Computed values

r²SCAN run on tetragonal Nb3Ge2 (space group P4/mbm) finished: energy above hull = 42 meV/atom, cohesive energy = 5.90 eV/atom, states at Fermi level = 0.61 per eV per atom, unenhanced Sommerfeld coefficient = 7.20 mJ/(mol K²), density = 8.42 g/cm³
r²SCAN run on CuInW2O8 (space group C2/c) finished: isochoric heat capacity (50 K) = 41 J/(mol K), isochoric heat capacity (100 K) = 101 J/(mol K), isochoric heat capacity (200 K) = 181 J/(mol K), isochoric heat capacity (298 K) = 226 J/(mol K), isochoric heat capacity (600 K) = 275 J/(mol K), isochoric heat capacity (1000 K) = 290 J/(mol K)
PBEsol+DMFT run on NiAs-type vanadium monophosphide (VP), started as NiAs type finished: electronic heat capacity coefficient γ = 4.194 mJ/(mol K²)
r²SCAN run on trigonal Ga2Au4Mg2Sr3 (space group P-3m1) finished: energy above hull = 61 meV/atom, cohesive energy = 3.20 eV/atom, states at Fermi level = 0.54 per eV per atom, unenhanced Sommerfeld coefficient = 14.1 mJ/(mol K²), density = 7.31 g/cm³, formation energy with spin-orbit coupling = -0.649 eV/atom
r²SCAN run on orthorhombic Zn3Zr2Y3 (space group Immm) finished: energy above hull = 34 meV/atom, cohesive energy = 3.77 eV/atom, states at Fermi level = 0.71 per eV per atom, unenhanced Sommerfeld coefficient = 13.28 mJ/(mol K²), density = 5.89 g/cm³
r2SCAN, harmonic run on rhombohedral ZnMg4S5 (space group R3m) finished: ratio of the lowest phonon gap's upper edge to its lower (1 if there is no gap) by r2SCAN = 1, zero-point energy by r2SCAN = 44.9 meV per atom, vibrational entropy at 298 K by r2SCAN = 262 J/(mol K)
PBEsol+DMFT run on tetragonal MoNbO4 (space group I-4m2) finished: electronic heat capacity coefficient γ = 4.896 mJ/(mol K²)
r²SCAN run on monoclinic Co3ScAs2 (space group C2/m) finished: energy above hull = 105 meV/atom, cohesive energy = 4.49 eV/atom, states at Fermi level = 0.57 per eV per atom, unenhanced Sommerfeld coefficient = 7.98 mJ/(mol K²), density = 7.60 g/cm³